NaCu2Ta4O12 in Immm by HSE06 hybrid DFT → total magnetic moment 1.00 μB per formula unit
strontium nickel tungstate (Sr2NiWO6) in I4/m by mBJ (remark: other calculations of this phase find no net moment) → total magnetic moment 2.0 μB per formula unit
chalcopyrite TlCuS2 in I-42d by r2SCAN+rVV10 → total magnetic moment 0.00 μB per formula unit
Na2TlFeO4 in P2/m by r2SCAN meta-GGA → total magnetic moment 0.00 μB per formula unit
AgMnO2 in P-1 by LDA+U → total magnetic moment 0.00 μB per formula unit
ZrZn3 in P63/mmc by DFT (PBEsol) → total magnetic moment 0.00 μB per formula unit
HfGeS in P4/nmm by r2SCAN meta-GGA → total magnetic moment 0.00 μB per formula unit
NaLi3(SO4)2 in P21 by r2SCAN meta-GGA → total magnetic moment 0.00 μB per formula unit
Li6NiBr8 in Fm-3m by r2SCAN+U → total magnetic moment 0.00 μB per formula unit
potassium cyanate (KOCN) in P4mm by r2SCAN meta-GGA → total magnetic moment 0.00 μB per formula unit
Mn5Fe5Si6 in Amm2 by r2SCAN meta-GGA → total magnetic moment 24.42 μB per formula unit
BaGa4B5 in P4/mmm by r2SCAN meta-GGA → total magnetic moment 0.00 μB per formula unit
AgSbSe in Pnma by r2SCAN+rVV10 → total magnetic moment 0.00 μB per formula unit
Cd2MnZnS4 in Cm by r2SCAN meta-GGA (remark: another spin order may be lower) → total magnetic moment 5.00 μB per formula unit
Hg2As3I in C2/c by r2SCAN+rVV10 → total magnetic moment 0.00 μB per formula unit
Ti2AsSe2 in R-3m by r2SCAN+rVV10 → total magnetic moment 0.00 μB per formula unit
glaserite-type Rb3NaRu2O8 by r2SCAN meta-GGA → total magnetic moment 0.00 μB per formula unit
VRu2Si in P42/mmc by LDA (VWN) → total magnetic moment 0.00 μB per formula unit
W2MoReC4 in Pmm2 by r2SCAN meta-GGA → total magnetic moment 0.00 μB per formula unit
LaNi3In6 in Pmmn by r2SCAN meta-GGA → total magnetic moment 0.00 μB per formula unit
RbUSe2 in P63/mmc by r2SCAN+rVV10 → total magnetic moment 3.0 μB per formula unit
Fe2ZrO5 in Cmcm by r2SCAN+U → total magnetic moment 0.00 μB per formula unit
Na3PdH5 in P4/mbm by r2SCAN meta-GGA → total magnetic moment 0.00 μB per formula unit
CoNi4 in I4/mmm by r2SCAN meta-GGA → total magnetic moment 4.82 μB per formula unit
KBa4Sb3O in I4/mcm by r2SCAN meta-GGA → total magnetic moment 0.00 μB per formula unit
Y4TeS2 in R-3m by r2SCAN+rVV10 (remark: the magnetic order is undecided) → total magnetic moment 0.22 μB per formula unit
Hf2FeCoRh2Al2 in P-4m2 by r2SCAN meta-GGA → total magnetic moment 0.00 μB per formula unit
CoAs in Pnma by r2SCAN+rVV10 → total magnetic moment 0.33 μB per formula unit
SrLa2Zn3Sn3 in P-6m2 by r2SCAN meta-GGA → total magnetic moment 0.00 μB per formula unit
NpNi2Si2 in I4/mmm by DFT (PBEsol) (remark: not the ground state) → total magnetic moment 3.48 μB per formula unit
AgGe2Si21O48 in P1 by r2SCAN meta-GGA (remark: the magnetic order is undecided) → total magnetic moment 3.00 μB per formula unit
Pd3Au in I4/mmm by r2SCAN meta-GGA → total magnetic moment 0.82 μB per formula unit